DFT results

At the DFT (r2SCAN) level, tetragonal Ag4 Au4 Te1 in I4/mmm, no. 139 shows a states at Fermi level with spin-orbit coupling of 0.32 per eV per atom. At the r2SCAN+rVV10 level, orthorhombic Co1 Ta1 Te5 in Cmcm, no. 63 shows a states at Fermi level with spin-orbit coupling of 0.39 per eV per atom. At the DFT (r2SCAN) level, Ba2LaPt in P4/nmm shows a states at Fermi level with spin-orbit coupling of 0.56 per eV per atom. At the DFT (r2SCAN) level, tetragonal Cu3 La2 Ni1 Sb4 in P-4m2, no. 115 shows a states at Fermi level with spin-orbit coupling of 0.24 per eV per atom. At the DFT (r2SCAN) level, tetragonal In1 Pt1 Zr2 in P4/mmm, no. 123 shows a states at Fermi level with spin-orbit coupling of 0.70 per eV per atom. According to DFT (r2SCAN), tetragonal Fe4 Hf1 Ni15 in P4/mmm, no. 123 has a states at Fermi level with spin-orbit coupling of 0.55 per eV per atom and a cohesive energy with spin-orbit coupling of 4.82 eV/atom. At the DFT (r2SCAN) level, Ba3AuSi2 in P21/c shows a states at Fermi level with spin-orbit coupling of 0.50 per eV per atom. At the DFT (r2SCAN) level, MnFeSn in Cmcm shows a states at Fermi level with spin-orbit coupling of 0.46 per eV per atom. According to DFT (r2SCAN), tetragonal Bi2 Ce1 Cu2 O4 S2 in I4/mmm, no. 139 has a states at Fermi level with spin-orbit coupling of 0.49 per eV per atom. At the r2SCAN+rVV10 level, orthorhombic Ag2 As1 Se4 Tl1 in I222, no. 23 shows a states at Fermi level with spin-orbit coupling of 0.02 per eV per atom. According to DFT (r2SCAN), tetragonal Ge4 Ir3 La2 V1 in P-4m2, no. 115 has a states at Fermi level with spin-orbit coupling of 0.59 per eV per atom. At the DFT (r2SCAN) level, BiNbSe in C2/m shows a states at Fermi level with spin-orbit coupling of 0.34 per eV per atom. According to r2SCAN+rVV10, tetragonal Ba5 P2 Sb1 in I4/mcm, no. 140 has a states at Fermi level with spin-orbit coupling of 0.09 per eV per atom. According to DFT (r2SCAN), cubic Ir1 Sc1 Zn1 Zr1 in F-43m, no. 216 has a states at Fermi level with spin-orbit coupling of 0.43 per eV per atom and a cohesive energy with spin-orbit coupling of 5.07 eV/atom. According to DFT (r2SCAN), VCrIr2 in P4/mmm has a states at Fermi level with spin-orbit coupling of 0.66 per eV per atom and a cohesive energy with spin-orbit coupling of 5.63 eV/atom. According to DFT (r2SCAN), orthorhombic Cr2 Ir3 Rh3 in Pmmm, no. 47 has a states at Fermi level with spin-orbit coupling of 0.88 per eV per atom and a cohesive energy with spin-orbit coupling of 5.44 eV/atom. According to DFT (r2SCAN), tetragonal Ag1 Au1 Ta1 in P4/nmm, no. 129 has a states at Fermi level with spin-orbit coupling of 0.36 per eV per atom. According to DFT (r2SCAN), orthorhombic Pr1 Pt1 in Cmcm, no. 63 has a states at Fermi level with spin-orbit coupling of 0.64 per eV per atom. At the DFT (r2SCAN) level, MgPt2In in P4/mmm shows a states at Fermi level with spin-orbit coupling of 0.23 per eV per atom. According to r2SCAN+rVV10, rhombohedral Ba1 Te8 Ti4 in R-3m, no. 166 has a states at Fermi level with spin-orbit coupling of 0.58 per eV per atom. According to DFT (r2SCAN), tetragonal Cu1 Hf2 Ir1 in P4/mmm, no. 123 has a states at Fermi level with spin-orbit coupling of 0.69 per eV per atom and a cohesive energy with spin-orbit coupling of 6.19 eV/atom. According to r2SCAN+rVV10, Sr2Sn3Bi3 in P-62m has a states at Fermi level with spin-orbit coupling of 0.47 per eV per atom. According to r2SCAN+rVV10, triclinic Ag2 Cl8 K1 Sn1 in P-1, no. 2 has a states at Fermi level with spin-orbit coupling of 0.15 per eV per atom. At the DFT (r2SCAN) level, Hf2ZrAuN in P4/mmm shows a states at Fermi level with spin-orbit coupling of 0.53 per eV per atom. At the DFT (r2SCAN) level, orthorhombic Bi1 Ga5 In4 in Pmmn, no. 59 shows a states at Fermi level with spin-orbit coupling of 0.36 per eV per atom. At the DFT (r2SCAN) level, tetragonal Mg4 Pd15 Sb1 in P4/mmm, no. 123 shows a states at Fermi level with spin-orbit coupling of 0.76 per eV per atom. At the DFT (r2SCAN) level, orthorhombic Hf3 O1 Rh1 in Cmcm, no. 63 shows a states at Fermi level with spin-orbit coupling of 0.41 per eV per atom and a cohesive energy with spin-orbit coupling of 6.75 eV/atom. At the DFT (r2SCAN) level, rhombohedral As1 Hf2 Sb1 in R3m, no. 160 shows a states at Fermi level with spin-orbit coupling of 0.05 per eV per atom. According to DFT (r2SCAN), tetragonal Al2 Hf1 Ru3 in P4/mmm, no. 123 has a states at Fermi level with spin-orbit coupling of 0.67 per eV per atom and a cohesive energy with spin-orbit coupling of 6.00 eV/atom. According to DFT (r2SCAN), monoclinic Nb2 Pt1 Si2 in C2/m, no. 12 has a states at Fermi level with spin-orbit coupling of 0.19 per eV per atom and a cohesive energy with spin-orbit coupling of 6.16 eV/atom. At the DFT (r2SCAN) level, Au2MnIn in Fm-3m shows a states at Fermi level with spin-orbit coupling of 0.35 per eV per atom. According to r2SCAN+rVV10, orthorhombic Cs1 Rb1 Sb1 Tl1 in Imm2, no. 44 has a states at Fermi level with spin-orbit coupling of 0.07 per eV per atom.